{"formula": "hexagonal BaThN2", "sg": "P6_3/mmc", "xc": "DFT-r2SCAN", "mass per unit volume [g/cm³]": 8.40, "E_compound − E_competing phases [meV atom⁻¹]": -99, "atomisation energy per atom [eV per atom]": 5.81}
{"formula": "tetragonal Rb4OBr2", "sg": "I4/mmm", "xc": "DFT-r2SCAN", "mass per unit volume [g/cm³]": 3.33, "E_compound − E_competing phases [meV atom⁻¹]": -2}
{"formula": "tetragonal TaO2F", "sg": "P4/mmm", "xc": "DFT-r2SCAN", "magnetic moment per atom [μB per atom]": 0.0}
{"formula": "rhombohedral TaWN", "sg": "R3m", "case": "1:1 superlattice", "xc": "PET-OMat-S (machine-learned potential)", "formation energy [eV per atom]": -0.4}
{"formula": "BaSn", "sg": "Cmcm", "xc": "DFT-PBEsol", "remark": "without LO-TO splitting", "ω_max(Γ) [cm⁻¹]": 145}
{"formula": "YAlSi", "sg": "P-62m", "xc": "DFT-r2SCAN", "formation energy [eV per atom]": -0.6}
{"formula": "α-GeSe", "sg": "Pnma", "xc": "PET-OMat-S (machine-learned potential)", "remark": "doubtful: it includes the strain energy of another functional's geometry", "formation energy [eV per atom]": -0.2, "measured": "formation enthalpy = -50.3 kJ/mol (298.15 K)"}
{"formula": "hexagonal CsMnI3", "sg": "P6_3/mmc", "xc": "DFT-r2SCAN", "formation energy [eV per atom]": -1.2}